At the r2SCAN level, NaS7SiY3 (space group P6_3) shows a constant-volume heat capacity at 50 K of 54 J/(mol K), a constant-volume heat capacity at 100 K of 146 J/(mol K), a constant-volume heat capacity at 200 K of 235 J/(mol K), a constant-volume heat capacity at 298 K of 266 J/(mol K), a constant-volume heat capacity at 600 K of 290 J/(mol K) and a constant-volume heat capacity at 1000 K of 296 J/(mol K).
According to r2SCAN+rVV10, Cs2NaGeAs2 (space group Ibam) has a hull distance of 63 meV atom⁻¹, a cohesive energy per atom of 2.63 eV atom⁻¹, a total DOS at the Fermi energy of 0.27 per eV per atom, a band value of the electronic specific heat coefficient of 3.84 mJ/(mol K²) and a density ρ of 4.51 g cm⁻³.